First-principles data

According to HSE06 + spin-orbit coupling, ZnSiSb<sub>2</sub> [I-42d, No. 122] has a undoped conductivity over relaxation time (600 K) of 0.00032 ×10¹⁸ per Ω m s and a undoped conductivity over relaxation time (900 K) of 0.018 ×10¹⁸ per Ω m s.
At the r2SCAN with HSE06 band edges level, a Si vacancy (V<sub>Si</sub>) in BaSi<sub>7</sub>N<sub>10</sub> [Pc, No. 7] (site 2a at 0.42 0.03 0.34) (remark: further charges may be stable) shows a unpaired electrons (charge +4) of 0.00, a unpaired electrons (charge +3) of 1, a unpaired electrons (charge +2) of 0.00, a unpaired electrons (charge +1) of 1, a unpaired electrons (charge -2) of 2 and a unpaired electrons (charge -3) of 1.
According to r2SCAN, YAgZrS<sub>4</sub> (011) [Imma, No. 74] (terminated by half a plane of Y over Ag, from the bulk band edges) has a surface electron affinity of 3.34 eV.
At the r2SCANh level, alpha-CsCl (on the r2SCAN+rVV10 structure) shows a computed band gap of 6.60 eV. In the lab, it shows a band gap of 8.2 eV.